Al0.66La0.22Y0.12O1.5 glass | r2SCAN meta-GGA (remark: a learned potential made the glass) | static dielectric constant 12.3
GeSiON2 (Cm) | r2SCAN meta-GGA (remark: signs depend on the cell's orientation) | piezoelectric strain coefficient (d11) -0.7 pC/N | piezoelectric strain coefficient (d12) 0.8 pC/N | piezoelectric strain coefficient (d13) -0.3 pC/N | piezoelectric strain coefficient (d15) -1.1 pC/N | piezoelectric strain coefficient (d24) -4.3 pC/N | piezoelectric strain coefficient (d26) 2.3 pC/N
KBiCuBr6 (C2) | HSE06 hybrid DFT | theoretical band gap 1.9 eV
SrGd2O4 (Pnma) | r2SCAN meta-GGA | rms displacement along one axis at 298 K (Sr) 0.084 Å | rms displacement along one axis at 298 K (Gd) 0.068 Å | rms displacement along one axis at 298 K (O) 0.087 Å
monoclinic InTaO4(010)/monoclinic Ta2O5(111) heterojunction | r2SCAN+rVV10 with HSE06 band edges | valence offset (film less substrate) -0.266 eV | conduction offset (film less substrate) 0.407 eV
Y5Ir4In (P4/mmm) | r2SCAN meta-GGA | states at Fermi level with spin-orbit coupling 0.36 per eV per atom
Y3Ga5HfO14 (P321) | r2SCAN shifted to the HSE06 gap | refractive index at long wavelengths 1.88 | electronic permittivity 3.55 | refractive index at 589 nm 1.91 | birefringence at long wavelengths 0.048 | birefringence at 589 nm 0.051 | Abbe number 47
Co3InB (Pm-3m) | r2SCAN meta-GGA | elastic constant (C11) 375 GPa | elastic constant (C12) 85.5 GPa | elastic constant (C44) 73.3 GPa
CaPrSe2 (P4/mmm) | r2SCAN meta-GGA (remark: 4f moments left out) | net magnetic moment 0.0 μB per atom
ScNi4Au (F-43m) | PBEsol+DMFT | theoretical band gap 0.0 eV
MgHPO3·6H2O (R3) | r2SCAN+rVV10 | electron mass (in the ab plane) 0.66 m_e | electron mass (along c) 1.2 m_e
Hf3Zr3FeSn2 (P-62m), Sn-119 Mossbauer data | r2SCAN meta-GGA | isomer shift against CaSnO3 or SnO2 (Sn) 1.70 mm/s | quadrupole splitting (Sn) -1.10 mm/s | field gradient Vzz (Sn) 13.2 ×10²¹ V/m² | field gradient's asymmetry (Sn) 0.06
ScZrAg4 (P4/mmm) | r2SCAN meta-GGA | bulk modulus 110 GPa
LiBaGe2 (Pnma), holes | HSE06 with spin–orbit coupling | Seebeck coefficient at 300 K (doping 1e+18 per cm³) 1 μV/K | Seebeck coefficient at 300 K (doping 1e+19 per cm³) 1 μV/K | Seebeck coefficient at 300 K (doping 1e+20 per cm³) 0 μV/K | Seebeck coefficient at 300 K (doping 1e+21 per cm³) -1 μV/K
PbSnSe2 (P-1) | r2SCAN+rVV10 | hole mass (harmonic mean over directions) 0.219 m_e
MgHgCdS3 (Imm2), cell parameters taken from MgHgZnS3 | DFT (PBEsol) | lowest optical phonon at the zone centre (negative if imaginary) 15.24 cm⁻¹
B2 YAg(110) grown on trigonal HfS2(0001) | r2SCAN+rVV10 (remark: this method failed a lab check: work of separation) | work of separation 1.55 J/m²
SrBiSe2F (P4/nmm) | r2SCAN+rVV10 | mean electron effective mass 0.18 electron masses
ordered Si0.5Ge0.5 (F-43m), Br hopping between interstitial positions, ordered zinc-blende, singly positive | HSE06 hybrid DFT (remark: At the highest saddle the closed shell isn't the lowest electronic state) | migration barrier (in all three dimensions) 1.95 eV
BaSr2 (Immm) | r2SCAN meta-GGA | resistivity times mean free path along worst axis 56.1 ×10⁻¹⁶ Ω m²
Al2PSb (P3m1) | PET-MAD-S 1.6 (machine-learned potential) | bulk modulus 64 GPa
SiTeS (Ima2), temperature: 300 | r2SCAN+rVV10 | lattice thermal conductivity along c at 300 K by the Boltzmann equation in r2SCAN 0.50 W/(m K)
P-3m1 Ho2O2Se(01-11) on Fd-3m Si(110), fit 3 | r2SCAN+rVV10 | work of separation 0.984 J/m² | shortest distance across 1.76 Å | interface dipole -1.55 eV
CrIrAl2 (Fm-3m) | r2SCAN meta-GGA | mean Bader charge (Cr) 0.29 e | mean Bader charge (Ir) -4.20 e | mean Bader charge (Al) 1.95 e